Simulation summary

When La2RhPt (space group P2_1/m) is calculated with DFT (r2SCAN), the CIE 1976 lightness is 79, the CIELAB red-green coordinate a* is -2, the yellowness (b*) is 0.00 and the CIELAB chroma C* is 2.

We ran DFT (r2SCAN) on Ni9Al2Sn (space group P4/mmm) and found that its CIE 1976 lightness is 86, its CIELAB red-green coordinate a* is -3, its yellowness (b*) is 7 and its CIELAB chroma C* is 8.

When Nb4Al2C (space group Fd-3m) is calculated with DFT (r2SCAN), the CIE 1976 lightness is 79, the CIELAB red-green coordinate a* is 1, the yellowness (b*) is 2 and the CIELAB chroma C* is 2.

When LaNiRhSnAs (space group P4/nmm) is calculated with DFT (r2SCAN), the CIE 1976 lightness is 72, the CIELAB red-green coordinate a* is -1, the yellowness (b*) is 3 and the CIELAB chroma C* is 3.

When Ba3IrZn (space group P21/m) is calculated with r²SCAN+rVV10, the CIE 1976 lightness is 72, the CIELAB red-green coordinate a* is 0.00, the yellowness (b*) is -2 and the CIELAB chroma C* is 2.

When Ru2TiSn (space group P4/mmm) is calculated with DFT (r2SCAN), the CIE 1976 lightness is 78, the CIELAB red-green coordinate a* is -2, the yellowness (b*) is -1 and the CIELAB chroma C* is 2.

When Pt12Zn3Ge (space group P4/mmm) is calculated with DFT (r2SCAN), the CIE 1976 lightness is 85, the CIELAB red-green coordinate a* is -1, the yellowness (b*) is 5 and the CIELAB chroma C* is 5.

We ran DFT (r2SCAN) on Ru2ZrIn (space group Fm-3m) and found that its CIE 1976 lightness is 74, its CIELAB red-green coordinate a* is 12, its yellowness (b*) is 2 and its CIELAB chroma C* is 12.

When Ta2NbRu (space group P4/mmm) is calculated with DFT (r2SCAN), the CIE 1976 lightness is 80, the CIELAB red-green coordinate a* is 1, the yellowness (b*) is 3 and the CIELAB chroma C* is 3.

We ran DFT (r2SCAN) on TiCuZn (space group P-6m2) and found that its CIE 1976 lightness is 83, its CIELAB red-green coordinate a* is -1, its yellowness (b*) is 5 and its CIELAB chroma C* is 5.

When YZrRu (space group P-62m) is calculated with DFT (r2SCAN), the CIE 1976 lightness is 79, the CIELAB red-green coordinate a* is 0.00, the yellowness (b*) is 1 and the CIELAB chroma C* is 1.

We ran DFT (r2SCAN) on LaHfCo (space group P4/nmm) and found that its CIE 1976 lightness is 78, its CIELAB red-green coordinate a* is 5, its yellowness (b*) is -3 and its CIELAB chroma C* is 6.

We ran DFT (r2SCAN) on Y2Pt3AgAl4 (space group P-4m2) and found that its CIE 1976 lightness is 82, its CIELAB red-green coordinate a* is 1, its yellowness (b*) is 8 and its CIELAB chroma C* is 8.

When NbVSi (space group Pnma) is calculated with DFT (r2SCAN), the CIE 1976 lightness is 77, the CIELAB red-green coordinate a* is 2, the yellowness (b*) is 1 and the CIELAB chroma C* is 2.

When BaZn13 (space group Fm-3c) is calculated with DFT (r2SCAN), the CIE 1976 lightness is 86, the CIELAB red-green coordinate a* is 1, the yellowness (b*) is -2 and the CIELAB chroma C* is 3.

We ran DFT (r2SCAN) on Ta4FeNi (space group I422) and found that its CIE 1976 lightness is 81, its CIELAB red-green coordinate a* is 0.00, its yellowness (b*) is 1 and its CIELAB chroma C* is 1.